GaAl2Cd3Ir6 [Cmmm] / HSE06 hybrid DFT / unit cell volume (24 atoms): 359.1 Å³
Ca2BaP2 [P-3m1] / HSE06 hybrid DFT / unit-cell volume (Z = 1): 154.2 Å³
Pb4S2SeTe [R3m] / DFT (PBE) / volume of the unit cell (hexagonal axes): 714.3 Å³ / number of formula units Z: 3 / volume per atom: 29.76 Å³
GaHgAg3Te4 [P-43m] / r2SCAN+rVV10 / volume of the conventional unit cell (9 atoms): 264.2 Å³
stannite SnHgCu2Te4 / DFT-LDA / unit cell volume (Z = 2): 460.9 Å³
ordered LaAl0.75In0.25 [C2/m] / r2SCAN+SOC / unit-cell volume: 439.1 Å³ / number of atoms in the cell: 16
ZnNiIrNb [I-4m2] / DFT (PBEsol) / unit-cell volume: 109.6 Å³ / number of atoms in the cell: 8
Ti6O [P-31m] / DFT (PBEsol) / conventional cell volume (7 atoms): 103.7 Å³ / volume per atom: 14.81 Å³
GaInP2 [P3m1] / DFT (PBEsol) / cell volume V: 181.6 Å³ / number of formula units Z: 2 / volume per atom: 22.70 Å³
PtRh2Ni6 [C2/m] / r2SCAN meta-GGA / conventional cell volume: 216.0 Å³ / number of atoms in the cell: 18
face-centered cubic gold / DFT (PBEsol) / conventional cell volume (4 atoms): 69.09 Å³
ZrTeS4 [P2/m] / vdW-DF3-opt1 / volume of the unit cell: 139.5 Å³ / number of formula units Z: 1 / volume per atom: 23.25 Å³
Al3AsSb2 [P3m1] / DFT (PBEsol) / unit cell volume: 162.8 Å³ / number of formula units Z: 1
GaNi6Fe3 [P2_1/m] / r2SCAN meta-GGA / unit cell volume: 224.0 Å³ / number of atoms in the cell: 20 / volume per atom: 11.20 Å³
SnAgCu2 [Fm-3m] / DFT (PBEsol) / unit cell volume: 245.1 Å³ / number of formula units Z: 4 / volume per atom: 15.32 Å³
Zr9Ga7 [P312] / r2SCAN meta-GGA / cell volume (Z = 1): 318.2 Å³
FrNaFe2Cl8 [C2/m] / r2SCAN+U+rVV10 / volume of the unit cell: 726.7 Å³ / number of formula units Z: 2
GaInB3Sb5 [Cm] / DFT (PBEsol) / unit cell volume (Z = 2): 449.1 Å³
Nb2Ti3C4 [C2/m] / PET-MAD-S 1.6 (machine-learned potential) / unit-cell volume: 209.8 Å³ / number of formula units Z: 2
GaTa4B [P4/mcc] / DFT-LDA / unit cell volume (Z = 2): 176.1 Å³
As2S2Te [I41md] / rev-vdW-DF2 / cell volume V: 514.7 Å³ / number of atoms in the cell: 20
HfMo2 [Fd-3m] / r2SCAN meta-GGA / volume of the conventional unit cell: 430.2 Å³ / number of formula units Z: 8
LiInO [P4/mmm] / DFT (PBE) / cell volume V (Z = 1): 41.59 Å³ / volume per atom: 13.86 Å³
NaAc2MnO6 [P21/c] / r2SCAN+U / volume of the conventional unit cell (Z = 2): 264.6 Å³
Zn4KAs3 [P4/mmm] / r2SCAN meta-GGA / unit cell volume (Z = 1): 173.9 Å³ / volume per atom: 21.73 Å³
AuLa4Se2S [P2/m] / r2SCAN+rVV10 / cell volume V (8 atoms): 223.7 Å³
BiLa2MgO6 [R-3] / DFT (PBE) / cell volume (hexagonal axes): 450.0 Å³ / number of formula units Z: 3 / volume per atom: 15.00 Å³
GeMo2SiSb2 [P-4m2] / DFT (PBEsol) / unit cell volume: 105.1 Å³ / number of atoms in the cell: 6
MnUO4 [Imma] / r2SCAN+U / volume of the conventional unit cell: 313.4 Å³ / number of atoms in the cell: 24
ZrTiSi [I4/mmm] / MACE-MPA-0 (machine-learned potential) / cell volume V: 212.8 Å³ / number of atoms in the cell: 12
NiAs-type MoN [P63/mmc] / PBE+D3(BJ) / cell volume V: 39.21 Å³ / number of formula units Z: 2
LBO (LiB3O5) [Pna21] / r2SCANh / volume of the conventional unit cell: 317.2 Å³ / number of formula units Z: 4